{"formula": "SrNi2Sn2", "sg": "P4/nmm", "xc": "r2SCAN", "N_4d(E_F) of Sr in states/(eV·Sr atom)": 0.45, "N_3d(E_F) of Ni in states/(eV·Ni atom)": 0.59, "N_5s(E_F) of Sn in states/(eV·Sn atom)": 0.037, "N_5p(E_F) of Sn in states/(eV·Sn atom)": 0.46}
{"formula": "Zn2V3N", "sg": "P4_132", "xc": "r2SCAN", "first-neighbor distance r(V–N) [angstrom]": 2.03, "shortest Zn–Zn bond length [angstrom]": 2.40}
{"formula": "Ba2AgInTe5", "sg": "Cmc21", "xc": "r²SCAN+rVV10", "ρ_calc [g/cc]": 5.64}
{"formula": "BaCa2Bi2", "sg": "P-3m1", "xc": "HSE06", "calculated lowest direct bandgap [eV]": 1.73, "calculated band gap with SOC [eV]": 1.18, "calculated minimum vertical band gap in the presence of SOC [eV]": 1.32}
{"formula": "double perovskite UNiSr2O6", "xc": "r²SCAN+U", "calculated lowest direct bandgap [eV]": 1.99, "calculated band gap with SOC [eV]": 1.71}
{"formula": "Mg2BaS3", "sg": "Immm", "case": "T/K = 600", "xc": "r2SCAN", "third-order anharmonic force in classically sampled thermal configurations as a percent of the harmonic force": 27, "4ph percentage of the scattering rate of heat-carrying modes": 18, "tunnelling contribution as a percentage of thermal conductivity": 18}
{"formula": "layered hexagonal MoMgN2", "case": "uniaxial strain ∥ [0001]: +2%", "xc": "PBEsol", "frequency of the lowest Γ-point optical mode (negative values denote imaginary frequencies) [cm⁻¹]": 115.6, "average lattice thermal conductivity at room temperature [W/m-K]": 50.15, "κ_L perpendicular to c at room temperature [W/m-K]": 62.52, "lattice thermal conductivity in the c direction at room temperature [W/m-K]": 25.43, "mean phonon thermal conductivity κ_ph at room temperature, excluding phonon-isotope scattering [W/m-K]": 60.37}
{"formula": "ZnCuF6", "sg": "R-3", "xc": "r2SCAN", "magnitude of C_Q(Zn) [MHz]": 2.17, "highest nuclear quadrupole resonance frequency of zinc [MHz]": 0.650, "fluorine electric field gradient (V_zz) [×10²¹ V/m²]": 23.0, "F quadrupolar asymmetry parameter η_Q": 0.20}
{"formula": "InPd7P2", "sg": "I4/mmm", "xc": "r2SCAN", "shear modulus [GPa]": 48.4, "E-modulus [GPa]": 132, "ν": 0.37, "ρ_calc [g/cc]": 9.89, "bulk modulus under hydrostatic loading [GPa]": 167, "A_U": 0.22}
{"formula": "ordered CsBa0.5Sr0.5TeF", "sg": "P4mm", "case": "under 1.5 GPa", "xc": "evGW0@PBEsol", "calculated band gap [eV]": 2.53}
{"formula": "YbIrIn5", "sg": "P4/mmm", "xc": "r²SCAN+SOC", "N(E) within ~0.2 eV of E_F [states/eV per atom]": 0.354}
{"formula": "TlPdEr", "sg": "P-62m", "case": "(10-10) slab, terminated by a half layer of TlPdEr, with Tl beneath", "xc": "r2SCAN", "WF [eV]": 3.88}
{"formula": "NiCo4Sc5", "sg": "P4/mmm", "case": "uniaxial strain ∥ [100]: +2.4%", "xc": "LDA", "N(E) within ~0.2 eV of E_F [states/eV per atom]": 0.661, "near-E_F spin polarization [%]": 7.02, "largest local magnetic moment (spin contribution) [μB]": 0.176}
{"formula": "C14H22O2", "sg": "P2_1", "xc": "r²SCAN+rVV10", "density of states effective mass for electrons [m_e]": 8.8, "electron effective density of states (Nc) at room temperature [cm^-3]": 6.6e+20, "energy offset of the second conduction band from the first [eV]": 0.11, "DOS effective mass m*_DOS (holes) [m_e]": 22, "valence-band effective DOS at room temperature [cm^-3]": 2.6e+21, "E(VB) − E(VB−1) [eV]": 0.00}
{"formula": "Cu2TiS3", "sg": "P21/m", "xc": "r²SCAN+rVV10", "DOS effective mass m*_DOS (holes) [m_e]": 3.3, "valence-band effective DOS at room temperature [cm^-3]": 1.5e+20, "E(VB) − E(VB−1) [eV]": 0.24}
{"formula": "Zn2CuAg", "sg": "R-3m", "case": "(11-20) slab, t_film = 5.5 Å", "xc": "PBEsol", "calculated band gap [eV]": 0.00}
{"formula": "Ni4Pr3As4", "sg": "Immm", "case": "(017) slab, without spin polarization", "xc": "r2SCAN", "surface energy σ [J/m2]": 0.98}
{"formula": "PdAgTe", "sg": "P4/nmm", "xc": "r2SCAN", "N_4d(E_F) of Ag in states/(eV·Ag atom)": 0.087, "N_4d(E_F) of Pd in states/(eV·Pd atom)": 0.45, "N_5s(E_F) of Te in states/(eV·Te atom)": 0.026, "N_5p(E_F) of Te in states/(eV·Te atom)": 0.70}
{"formula": "Ni4HfP2", "sg": "P4_2/mnm", "xc": "r2SCAN", "hafnium electric field gradient (V_zz) [×10²¹ V/m²]": -9.23, "Hf quadrupolar asymmetry parameter η_Q": 0.72, "magnitude of C_Q(Hf) [MHz]": 752, "highest nuclear quadrupole resonance frequency of hafnium [MHz]": 152, "nickel electric field gradient (V_zz) [×10²¹ V/m²]": -2.33, "Ni quadrupolar asymmetry parameter η_Q": 0.56}
{"formula": "Pd2SrGe2", "sg": "I4/mmm", "xc": "r2SCAN", "ρλ product along the least favorable axis [×10⁻¹⁶ Ω m²]": 12.9}
{"formula": "Rb3CeSc2Se6", "sg": "C2/m", "xc": "r²SCAN+rVV10 shifted to the HSE06 gap", "calculated absorption onset relative to the band gap [eV]": 0.54, "direct-transition absorption onset at α = 10 × 10⁴ cm⁻¹ [eV]": 4.97, "α_direct at λ = 589 nm [per μm]": 0.00, "ideal PCE at 0.5 μm absorber thickness (direct transitions only) [%]": 2.6}
{"formula": "Mo2VZrN4", "sg": "P-1", "xc": "r2SCAN", "volume per atom [Å^3/atom]": 10.2}
{"formula": "stibivanite (VSb2O5)", "sg": "C2/c", "xc": "r²SCAN+U", "VB1–VB2 splitting in the spin channel of the VBM [eV]": 0.00}
{"formula": "Au3Rb2Fr", "sg": "P4/mmm", "xc": "r2SCAN", "m_e* in the ab plane [m_e]": 0.23, "m_e* along c [m_e]": 0.33}